Computed values

Formula; Symmetry; Case; Functional; Remark; Result; measured
germanium telluride (112̄0) (R3m) on top of zinc germanium phosphide (110) (I4̄2d); -; -; r2SCAN+rVV10 with HSE06 band edges; -; conduction band offset ΔEc (positive if lower in the substrate) -0.49 eV; -
zinc(0001) (P6₃/mmc) deposited on yttrium orthovanadate (100) (I4₁/amd); -; -; r2SCAN+rVV10; -; "shortest film–substrate distance 2.09 Å; dipole-induced potential shift at the interface -0.16 eV"; -
Zn2SnSiAs4; I-4; Si vacancy, in the growth that favours it most; r2SCAN with HSE06 band edges; -; formation energy with the Fermi level at midgap 1.48 eV; -
A15 Nb3Ga; Pm-3n; (110) surface, ending in half a plane of Ga over Nb; r2SCAN meta-GGA; -; isotropic part of the surface stress tensor (positive for tension) 2.2 N/m; -
Ba6TeSe5; C2/m; at 600 K; r2SCAN+rVV10; -; "frequency at 50% cumulative lattice thermal conductivity 42 1/cm; frequency at 90% cumulative lattice thermal conductivity 85 1/cm"; -
AgBiSiSe4; P1; -; DFT (PBEsol); -; mean atomic volume 26.6 Å³ per atom; -
hessite (Ag₂Te); -; -; r2SCAN+D4; -; formation energy -0.09 eV/atom; formation enthalpy = -37.2 kJ/mol (298 K)
C₈H₆Br₂CdN₄ (011); Cmcm; 2 H termination above 4 H; r2SCAN+rVV10; -; outward displacement of the outermost H atoms relative to the slab centre -0.27 Å; -
rock salt CaTe; Fm3̄m; -; r2SCAN meta-GGA; -; energy of cohesion 4.10 eV/atom; cohesive energy = 662 kJ/mol (heats of formation)
Sr₂MnSbO₆; I4/m; at 300 kelvin; r2SCAN+U; -; "phononic part of the thermal conductivity 4.4 W/m·K; isotopically pure lattice thermal conductivity 4.4 W/m·K; polycrystalline lattice thermal conductivity (100 nm grain size) 3.3 W/m·K; phonon thermal diffusivity 1.7 mm²/s; CV 2.66 MJ/(m³ K); heat-capacity-weighted anharmonic phonon linewidth as a percentage of frequency 3.0"; -
Sr₃MgPdO₆; R3̄c; -; r2SCAN meta-GGA; -; "u_rms,∥c(Sr, 298 K) 0.075 Å; Sr RMS displacement ⊥ c at 298 K 0.072 Å; u_rms,∥c(Mg, 298 K) 0.069 Å; Mg RMS displacement ⊥ c at 298 K 0.079 Å; u_rms,∥c(Pd, 298 K) 0.052 Å; Pd RMS displacement ⊥ c at 298 K 0.055 Å"; -
Ta₃P₅; Cmcm; -; DFT (PBEsol); -; θD^el 317.5 K; -
SrCu2F11; I4/mcm; -; r2SCAN meta-GGA; -; "first-neighbor distance r(Cu–F) 1.75 Å; nearest-neighbour F–F distance 1.80 Å; first-neighbor distance r(Sr–F) 2.47 Å"; -
Mg₂WSe₅; Pca2₁; -; r2SCAN+rVV10; -; "ρ 5.52 g/cm3; energy above the convex hull of competing phases 101 meV per atom; cohesive energy (E_coh) 4.07 eV/atom"; -
VMoSe₂S₂; P6̄m2; -; r2SCAN+rVV10; -; "elastic modulus c11 174 GPa; elastic modulus c12 37.8 GPa; elastic modulus c13 14.6 GPa; elastic modulus c33 44.9 GPa; elastic modulus c44 13.0 GPa"; -
ZnWO4; P2/c; Zn on W's site; r2SCAN with HSE06 band edges; -; "(3-/4-) transition level above the valence band 2.72 eV; (3-/4-) transition level below the conduction band 1.67 eV"; -
K₂LiV₅O₁₄·5H₂O; P1̄; -; r2SCAN shifted to the HSE06 gap; -; "absorption threshold for vertical transitions at α = 1 μm⁻¹ 3.74 eV; computed onset–gap separation (E_onset − E_gap) 0.00 eV; absorption threshold for vertical transitions at α = 10 μm⁻¹ 3.83 eV; direct optical absorption coefficient α at λ = 589 nm 0.00 per μm; photovoltaic efficiency limit of a 0.5 μm film from direct optical transitions 0.4 %"; -
kappa-Al₂O₃; -; at 600 kelvin; r2SCAN meta-GGA; -; "phononic part of the thermal conductivity 4.9 W/m·K; isotopically pure lattice thermal conductivity 5.0 W/m·K; polycrystalline lattice thermal conductivity (100 nm grain size) 4.4 W/m·K; phonon thermal diffusivity 1.2 mm²/s; CV 4.05 MJ/(m³ K); heat-capacity-weighted anharmonic phonon linewidth as a percentage of frequency 2.9"; -
Rb₂YBiTe₄; P2/m; -; r2SCAN meta-GGA; -; formation energy -1.20 eV/atom; -
MnNiCu₂Al₂; P4/mmm; -; r2SCAN meta-GGA; -; "modulus of rigidity 69 GPa; elastic modulus (E) 177 GPa"; -
Pb7SnSe8; Fm-3m; on the lattice of Pb7SnS8; SOGGA; -; "Voigt–Reuss–Hill shear modulus 36.22 GPa; Hill-averaged Young's modulus 95.11 GPa; elastic stiffness coefficient c11 222.4 GPa; elastic stiffness coefficient c12 15.95 GPa; elastic stiffness coefficient c44 14.68 GPa; VRH Poisson's ratio 0.313"; -
Fe₃Ga; Immm; -1% strain applied along the [010] axis; DFT (PBEsol); -; lowest zone-center optical phonon frequency (negative if imaginary) 145.9 1/cm; -
Rb₂Si₄O₉; P6₃/m; n-type carriers; HSE06 with spin–orbit coupling; -; "highest power factor normalised by the relaxation time at 300 K 2.8 ×10¹⁰ W/(m K² s); highest power factor normalised by the relaxation time at 600 K 7.5 ×10¹⁰ W/(m K² s); highest power factor normalised by the relaxation time at 900 K 14 ×10¹⁰ W/(m K² s)"; -
Ca₁₂Bi₄N₃S; Im3̄m; -; r2SCAN+rVV10; -; "magnitude of the N quadrupole coupling constant 0.958 MHz; highest-frequency N NQR line 0.719 MHz; zz component of the S electric-field-gradient tensor in its principal axis system 0.00 ×10²¹ V/m²"; -
Cd₂SrO₃; P3̄m1; -; PET-OMAD-S (machine-learned potential); -; "Voigt–Reuss–Hill shear modulus 40.94 GPa; Hill-averaged Young's modulus 109.9 GPa; elastic stiffness coefficient c11 178.5 GPa; elastic stiffness coefficient c12 92.95 GPa; elastic stiffness coefficient c13 83.88 GPa; elastic stiffness coefficient c33 163.9 GPa"; -
CaCoN; P4₂/mmc; -; HSE06 hybrid DFT; -; computed minimum vertical gap between the valence and conduction bands 0.74 eV; -
thoreaulite (SnTa₂O₆); -; point defect Va_Sn; r2SCAN with HSE06 band edges; further charges may be stable; "(1-/2-) double acceptor level above the valence band 0.62 eV; (1-/2-) double acceptor level below the conduction band 2.42 eV"; -
Ba₄Au₃; C2/m; -; r2SCAN meta-GGA; -; "elastic modulus c11 33.4 GPa; elastic modulus c12 14.6 GPa; elastic modulus c13 14.1 GPa; elastic modulus c22 34.9 GPa; elastic modulus c23 16.9 GPa; elastic modulus c33 29.7 GPa"; -
CoSb₂Te₅; P3̄; -; r2SCAN+rVV10; -; computed Eg 0.00 eV; -
LiBaGe₂; Pnma; -; r2SCAN meta-GGA; -; "superconducting critical temperature Tc at μ* = 0.10 0.00 K; superconducting critical temperature Tc at μ* = 0.16 0.00 K"; -
boron arsenide (111)B (F4̄3m) on top of hafnium silicate (100) (I4₁/amd); -; -; r2SCAN+rVV10 with HSE06 band edges; -; "valence band offset ΔEv (positive if lower in the substrate) 5.08 eV; conduction band offset ΔEc (positive if lower in the substrate) -0.459 eV"; -
Mg₂Co₂Al; Immm; -; r2SCAN meta-GGA; -; highest spin moment in any atom-centred sphere 1.33 Bohr magnetons; -